Calculated properties

Cu2CdSiTe2S2 (C2) by the study of doping limits (r²SCAN, against HSE06's band edges) -> n-type doping limit below the conduction-band bottom 1.01 eV, p-type doping limit above the valence-band top -0.11 eV
LiRh (P$\bar{6}$m2, #187) by r2SCAN -> log moment slope with log volume 1.68, hydrostatic bulk modulus 110 GPa